DFT results

KRh(SeO4)2 (R-3) by r2SCAN => field gradient Vzz (Se) -7.32 ×10²¹ V/m², field gradient's asymmetry (Se) 0.00
Ca2Cu3Zn4 (Fmmm) by r2SCAN => field gradient Vzz (Ca) -0.25 ×10²¹ V/m², field gradient's asymmetry (Ca) 0.35, quadrupole coupling size (Ca) 0.248 MHz, highest NQR line (Ca) 0.053 MHz, field gradient Vzz (Zn) -2.79 ×10²¹ V/m², field gradient's asymmetry (Zn) 0.91
defect chalcopyrite HgGa2S4 by r2SCAN => field gradient Vzz (S) -9.13 ×10²¹ V/m², field gradient's asymmetry (S) 0.39, quadrupole coupling size (S) 15.3 MHz, highest NQR line (S) 7.86 MHz
LiCdInO3 (P21/m) by r2SCAN => field gradient Vzz (Li) -0.128 ×10²¹ V/m², field gradient's asymmetry (Li) 0.96, quadrupole coupling size (Li) 0.124 MHz, highest NQR line (Li) 0.071 MHz, field gradient Vzz (Cd) 11.8 ×10²¹ V/m², field gradient's asymmetry (Cd) 0.25
Hf4Ta2Zn3C3 (C2/c) by r2SCAN => field gradient Vzz (Ta) 4.16 ×10²¹ V/m², field gradient's asymmetry (Ta) 0.20, quadrupole coupling size (Ta) 319 MHz, highest NQR line (Ta) 68.1 MHz
KAgHfCl6 (P-31c) by r2SCAN+rVV10 => field gradient Vzz (Hf) -1.32 ×10²¹ V/m², field gradient's asymmetry (Hf) 0.00, quadrupole coupling size (Hf) 108 MHz, highest NQR line (Hf) 23.1 MHz, field gradient Vzz (Cl) 5.79 ×10²¹ V/m², field gradient's asymmetry (Cl) 0.69
YVRh2Sb2 (Pmn21) by r2SCAN => field gradient Vzz (Y) -2.12 ×10²¹ V/m², field gradient's asymmetry (Y) 0.23, field gradient Vzz (V) -1.00 ×10²¹ V/m², field gradient's asymmetry (V) 0.12, quadrupole coupling size (V) 1.25 MHz, highest NQR line (V) 0.268 MHz
Mn2ZrWO8 (Cmmm) by r2SCAN+U => field gradient Vzz (Mn) 4.94 ×10²¹ V/m², field gradient's asymmetry (Mn) 0.58, quadrupole coupling size (Mn) 39.4 MHz, highest NQR line (Mn) 11.2 MHz, field gradient Vzz (Zr) 7.49 ×10²¹ V/m², field gradient's asymmetry (Zr) 0.03
MnFeSi (P-62m) by r2SCAN => field gradient Vzz (Mn) 3.15 ×10²¹ V/m², field gradient's asymmetry (Mn) 0.52, quadrupole coupling size (Mn) 25.1 MHz, highest NQR line (Mn) 7.19 MHz, field gradient Vzz (Fe) 1.85 ×10²¹ V/m², field gradient's asymmetry (Fe) 0.64
Ba2SbTe5 (I4mm) by r2SCAN+rVV10 => field gradient Vzz (Ba) 1.41 ×10²¹ V/m², field gradient's asymmetry (Ba) 0.78, quadrupole coupling size (Ba) 8.05 MHz, highest NQR line (Ba) 4.42 MHz, field gradient Vzz (Sb) 15.3 ×10²¹ V/m², field gradient's asymmetry (Sb) 0.00
Ca3SnBi4 (Pmn21) by r2SCAN+rVV10 => field gradient Vzz (Sn) -11.3 ×10²¹ V/m², field gradient's asymmetry (Sn) 0.46
Sr3Ti2VO9 (C2/m) by r2SCAN+U => field gradient Vzz (Ti) 2.05 ×10²¹ V/m², field gradient's asymmetry (Ti) 0.03, quadrupole coupling size (Ti) 12.2 MHz, highest NQR line (Ti) 2.62 MHz, field gradient Vzz (V) 3.41 ×10²¹ V/m², field gradient's asymmetry (V) 0.02